We ran r2SCAN on SrAg in Pnma and found that its electron–phonon coupling constant λ is 0.20, its share of the total EPC constant due to the three lowest-frequency phonon branches is 14 %, its critical temperature for superconductivity is 0.00 K, its Tc (anisotropic) is 0.00 K, its renormalized Sommerfeld coefficient γ0(1 + λep) is 3.1 mJ/(K² mol of formula units) and its N(EF) for both spins is 0.54 per eV per atom.
When Zr5Sb3As in P63/mcm is calculated with r2SCAN, the electron–phonon coupling constant λ is 0.75, the share of the total EPC constant due to the three lowest-frequency phonon branches is 13 %, the critical temperature for superconductivity is 5.1 K, the Tc (anisotropic) is 5.8 K, the critical temperature Tc estimated with McMillan's equation is 5.4 K and the superconducting transition temperature from the Allen–Dynes formula is 5.6 K.
We ran r2SCAN on CaPtIn2 in Cmcm and found that its electron–phonon coupling constant λ is 0.31, its share of the total EPC constant due to the three lowest-frequency phonon branches is 27 %, its critical temperature for superconductivity is 0.00 K, its Tc (anisotropic) is 0.00 K, its renormalized Sommerfeld coefficient γ0(1 + λep) is 4.9 mJ/(K² mol of formula units) and its N(EF) for both spins is 0.39 per eV per atom.
We ran r2SCAN on Mo2GaC MAX phase in P63/mmc and found that its electron–phonon coupling constant λ is 0.86, its share of the total EPC constant due to the three lowest-frequency phonon branches is 24 %, its critical temperature for superconductivity is 9.8 K, its Tc (anisotropic) is 11 K, its critical temperature Tc estimated with McMillan's equation is 11 K and its superconducting transition temperature from the Allen–Dynes formula is 11 K. Measurements on Mo2GaC (P63/mmc) find a superconducting temperature of 4 K (MAX phase).
When SrNiGe3 in I4mm is calculated with r2SCAN, the electron–phonon coupling constant λ is 0.42, the share of the total EPC constant due to the three lowest-frequency phonon branches is 25 %, the critical temperature for superconductivity is 0.40 K, the Tc (anisotropic) is 0.45 K, the critical temperature Tc estimated with McMillan's equation is 0.45 K and the superconducting transition temperature from the Allen–Dynes formula is 0.46 K.
We ran r2SCAN on Ta8W in I4/mmm and found that its electron–phonon coupling constant λ is 0.81, its share of the total EPC constant due to the three lowest-frequency phonon branches is 19 %, its critical temperature for superconductivity is 5.6 K, its Tc (anisotropic) is 5.8 K, its critical temperature Tc estimated with McMillan's equation is 5.8 K and its superconducting transition temperature from the Allen–Dynes formula is 6.1 K.
We ran r2SCAN on NbNiAs in Pnma and found that its electron–phonon coupling constant λ is 0.11, its share of the total EPC constant due to the three lowest-frequency phonon branches is 19 %, its critical temperature for superconductivity is 0.00 K, its Tc (anisotropic) is 0.00 K, its renormalized Sommerfeld coefficient γ0(1 + λep) is 0.97 mJ/(K² mol of formula units) and its N(EF) for both spins is 0.12 per eV per atom.
We ran r2SCAN on CaNi3Ga2 in P6/mmm and found that its electron–phonon coupling constant λ is 0.23, its share of the total EPC constant due to the three lowest-frequency phonon branches is 39 %, its critical temperature for superconductivity is 0.00 K, its Tc (anisotropic) is 0.00 K, its renormalized Sommerfeld coefficient γ0(1 + λep) is 5.0 mJ/(K² mol of formula units) and its N(EF) for both spins is 0.29 per eV per atom.